{"formula": "Cl3 I1 Mo1", "sg": "Cc", "xc": "r2SCAN+U+rVV10", "Fermi-level DOS projected onto Mo 4d orbitals (per eV per Mo atom)": 0.11, "Fermi-level DOS projected onto I 5p orbitals (per eV per I atom)": 0.33, "Fermi-level DOS projected onto Cl 3p orbitals (per eV per Cl atom)": 0.066}
{"formula": "potassium erbium copper selenide (KEr₂CuSe₄)", "sg": "Cmcm", "xc": "DFT-r2SCAN", "bulk modulus [GPa]": 51}
{"formula": "LaH3", "sg": "Fm-3m", "case": "electrons", "xc": "r2SCAN+SOC", "remark": "The undoped crystal's own electrons and holes change the coefficient by 10 μV/K or more up to 10¹⁹ per cm³ at 300 K, up to 10²⁰ at 600 K and up to 10²⁰ at 900 K, and the second set's often at heavier doping and lower temperature too. Those values, of which some even have their sign reversed, hang on the gap, and on giving electrons and holes the same relaxation time. r2SCAN usually makes a gap too narrow. HSE06 gives these bands a gap of 0.21 eV", "largest ratio of power factor to scattering time at 300 K with a thermopower of at least 100 μV/K in magnitude [×10¹⁰ W/(m K² s)]": 26}
{"formula": "intermetallic Fe₇Co₅PdNi", "sg": "P4mm", "xc": "N12", "electronic DOS in a window of about ±0.4 eV centered on the Fermi energy [states/eV per atom]": 1.021, "spin polarization near EF [%]": -68.68, "maximum local spin moment [Bohr magnetons]": 2.713}
{"formula": "intermetallic Pt₂AgAu₉", "sg": "P4/mmm", "xc": "DFT-r2SCAN", "computed band gap [eV]": 0.0}
{"formula": "thulium tantalum oxide (TmTaO₄)", "sg": "P2/c", "xc": "DFT-r2SCAN", "n-type DOS effective mass [m₀]": 3.4, "conduction band effective density of states Nc at 300 K [cm⁻³]": 1.6e+20, "energy separation between the two lowest conduction bands [eV]": 0.11, "hole effective mass mh* [m₀]": 2.4, "DOS effective mass m*_DOS (holes) [m₀]": 2.4, "effective DOS Nv (T = 300 K) [cm⁻³]": 9.4e+19}
{"formula": "rubidium gold bromide (Rb₂AuBr)", "sg": "Cmcm", "xc": "r2SCAN+rVV10", "energy offset between the first and second valence bands [eV]": 2.01}
{"formula": "CuNb(PO4)2", "sg": "P21/m", "xc": "DFT-HSE06", "computed lowest direct bandgap [eV]": 1.30, "bandgap calculated with spin–orbit coupling (SOC) [eV]": 1.18}